Simulation summary

The (010) surface plane of orthorhombic Y3GaO6 (yttrium gallium oxide) in Cmc21 (terminated by 2 O, with O and 3 Y beneath, from the bulk band edges) was studied in hybrid DFT (HSE06), where its surface electron affinity equals 2.54 eV.
Within RPBE, the orthorhombic Tb-Rh-Sn compound Tb2Rh3Sn5 (010) surface in Cmc21 is found to have an adsorption energy of H by RPBE of -0.10 eV, an adsorption energy of CO by RPBE of -1.249 eV and an adsorption energy of H less that of CO by RPBE of 1.15 eV.
tetragonal V-Pd-Al compound V2Pd9Al in P4/mmm was studied in DFT (r2SCAN), where its elastic constant (C11) equals 243 GPa, its elastic constant (C12) equals 155 GPa, its elastic constant (C13) equals 155 GPa, its elastic constant (C33) equals 240 GPa, its elastic constant (C44) equals 105 GPa and its elastic constant (C66) equals 108 GPa.
amorphous Hf0.56Zr0.36Sr0.08O0.862N0.705 was studied in r2SCAN+rVV10 (remark: a learned potential made the glass), where its density equals 7.944 g/cm³, its Young's modulus equals 145.699 GPa, its mean coordination of the cations equals 5.920, its mean bond length equals 2.184 Å and its formation energy equals -2.729 eV/atom.
tetragonal ordered Ba0.5Ca0.5Au3Ga in P4mm (2 + 2 superlattice) was studied in DFT-PBEsol, where its formation energy equals -0.51 eV per atom.
Within DFT (r2SCAN), rhombohedral La-Rh-Ir-Ga compound LaRh2IrGa4 in R-3m is found to have a computed band gap with spin-orbit coupling of 0.00 eV.
Within SCAN+rVV10, monoclinic NaAuCl4 (sodium gold chloride) in C2/c is found to have a computed band gap of 1.99 eV.
a β′-NbRu (101) contact on δ-ZnCl2 (010) was studied in r2SCAN+rVV10 with HSE06 band edges (remark: this method failed a lab check: a barrier's change between two metals on one substrate), where its electron barrier equals 1.27 eV and its hole barrier equals 4.30 eV.
Within r2SCAN+D3(BJ), monoclinic ScSb3Se4Te2 in Pm is found to have a lattice constant a of 7.110 Å, a lattice constant b of 4.061 Å, a lattice constant c of 10.09 Å, a density of 5.765 g/cm³, a mean distance to the nearest neighbour of 2.785 Å and a β of the conventional cell of 103.9 °.
MgS0.875Se0.125/Zn0.5625Mg0.4375Se on a (001) Zn0.5625Mg0.4375Se substrate was studied in HSE06 + spin-orbit coupling, where its electron barrier from the first layer into the second equals -0.442 eV, its hole barrier from the first layer into the second equals -0.942 eV, its computed first layer's gap equals 4.15 eV and its computed second layer's gap equals 2.77 eV.
Within DFT (r2SCAN), orthorhombic AuAs2 (gold arsenide) in Pnnm is found to have a wavelength (dip in reflectance) of 620 nm and a reflectance (dip in reflectance) of 55 %.
Within DFT-PBEsol, Hf3TiIr4 in Imm2 is found to have a density of states within about 0.2 eV of the Fermi level of 0.693 states/eV per atom.